Calculated properties

hexagonal C2PbTi3 (P63/mmc) by r2SCAN -> distance to the convex hull 0.0 meV atom⁻¹, atomization energy per atom 6.16 eV per atom, DOS at the Fermi level 0.34 per eV per atom, Sommerfeld constant without mass enhancement 4.86 mJ/(mol K²), D_calc 7.58 g/cm^3, SOC-corrected formation energy -0.813 eV per atom
ScZn2 (P63/mmc) by r2SCAN -> distance to the convex hull 18 meV atom⁻¹, atomization energy per atom 2.71 eV per atom, DOS at the Fermi level 0.75 per eV per atom, Sommerfeld constant without mass enhancement 5.34 mJ/(mol K²), D_calc 5.89 g/cm^3
hexagonal Ti5W (P-62m) by r2SCAN -> distance to the convex hull 148 meV atom⁻¹, atomization energy per atom 5.10 eV per atom, DOS at the Fermi level 1.37 per eV per atom, Sommerfeld constant without mass enhancement 19.38 mJ/(mol K²), D_calc 6.90 g/cm^3, SOC-corrected formation energy 0.135 eV per atom
Li2BiMnS4 (P2/m) by r2SCAN -> distance to the convex hull 73 meV atom⁻¹, atomization energy per atom 3.49 eV per atom, DOS at the Fermi level 0.34 per eV per atom, Sommerfeld constant without mass enhancement 6.40 mJ/(mol K²), D_calc 4.43 g/cm^3, SOC-corrected formation energy -0.889 eV per atom
rhombohedral Co2FeZr (R-3m) by r2SCAN -> distance to the convex hull 75 meV atom⁻¹, atomization energy per atom 5.15 eV per atom, DOS at the Fermi level 0.99 per eV per atom, Sommerfeld constant without mass enhancement 9.32 mJ/(mol K²), D_calc 8.05 g/cm^3
CaLa3 (R-3m) by r2SCAN -> distance to the convex hull 26 meV atom⁻¹, atomization energy per atom 3.44 eV per atom, DOS at the Fermi level 1.53 per eV per atom, Sommerfeld constant without mass enhancement 14.40 mJ/(mol K²), D_calc 4.83 g/cm^3
cubic Al2Ir3La5 (I213) by r2SCAN -> distance to the convex hull 0.0 meV atom⁻¹, atomization energy per atom 5.59 eV per atom, DOS at the Fermi level 1.01 per eV per atom, Sommerfeld constant without mass enhancement 23.9 mJ/(mol K²), D_calc 8.74 g/cm^3, SOC-corrected formation energy -0.758 eV per atom
monoclinic BaGa2Ni2 (P21/c) by r2SCAN -> distance to the convex hull 24 meV atom⁻¹, atomization energy per atom 3.80 eV per atom, DOS at the Fermi level 0.50 per eV per atom, Sommerfeld constant without mass enhancement 5.95 mJ/(mol K²), D_calc 6.52 g/cm^3
monoclinic CGaTi3 (P2/m) by r2SCAN -> distance to the convex hull 112 meV atom⁻¹, atomization energy per atom 5.55 eV per atom, DOS at the Fermi level 0.56 per eV per atom, Sommerfeld constant without mass enhancement 6.60 mJ/(mol K²), D_calc 5.19 g/cm^3
trigonal AgSb2 (P-3m1) by r2SCAN+rVV10 -> distance to the convex hull 119 meV atom⁻¹, atomization energy per atom 2.80 eV per atom, DOS at the Fermi level 0.38 per eV per atom, Sommerfeld constant without mass enhancement 2.70 mJ/(mol K²), D_calc 7.72 g/cm^3, SOC-corrected formation energy 0.122 eV per atom
MnPdVSe4 (Cm) by r2SCAN -> distance to the convex hull 75 meV atom⁻¹, atomization energy per atom 3.84 eV per atom, DOS at the Fermi level 0.50 per eV per atom, Sommerfeld constant without mass enhancement 8.19 mJ/(mol K²), D_calc 6.17 g/cm^3
hexagonal AsC2PV4 (P-6m2) by r2SCAN -> distance to the convex hull 6 meV atom⁻¹, atomization energy per atom 5.72 eV per atom, DOS at the Fermi level 0.50 per eV per atom, Sommerfeld constant without mass enhancement 9.52 mJ/(mol K²), D_calc 6.08 g/cm^3